Within GFN1-xTB (tight binding), tetragonal Ga$_5$P$_3$As$_2$ in No. 119 is found to have a unit cell volume of 460.8 Å³ and a number of formula units Z of 2.
Within r²SCAN+U, spinel cadmium dichromium tetraoxide in No. 227 is found to have a cell volume of 641.8 Å³, a number of formula units Z of 8 and a volume per atom of 11.46 Å³.
Mo3BN5 in P63/mmc was studied in r2SCAN, where its volume of the conventional unit cell (Z = 2) equals 189.9 Å³.
monoclinic cerium hafnium nitride Ce$_2$Hf$_5$N$_9$ in No. 12 was studied in r2SCAN, where its unit cell volume equals 409.0 Å³ and its number of formula units Z equals 2.